DFT results

When the Cl-Al pair (Cl_{O}–Al_{Zr}) in monoclinic zirconia in P21/c is calculated with HSE, the association energy for Fermi level in the middle of the gap (isolated defects minus complex) is 1.77 eV, the association energy for Fermi level at the conduction band minimum (isolated defects minus complex) is 1.44 eV and the association energy for neutral defects (isolated defects minus complex) is 5.71 eV.
When the 119Sn Mössbauer spectrum of YCuSnTeSe2 in Cmcm is calculated with r2SCAN+rVV10, the tin isomer shift referenced to SnO2 or CaSnO3 is 3.85 mm/s, the Mössbauer quadrupole splitting of tin is -0.34 mm/s, the EFG V_zz (Sn) is 4.05 ×10²¹ V/m² and the Sn-site field-gradient asymmetry parameter is 0.37.